DFT results

Co$_{6}$Hf$_{3}$Si$_{2}$ (#229)
functional: r2SCAN meta-GGA
EFG V$_{zz}$ (Hf): 3.18 ×10²¹ V/m²
asymmetry parameter of the electric field gradient at Hf: 0.00
Hf NQCC (absolute value): 259 MHz
highest NQR transition frequency for Hf: 55.4 MHz
EFG V$_{zz}$ (Co): -2.27 ×10²¹ V/m²
asymmetry parameter of the electric field gradient at Co: 1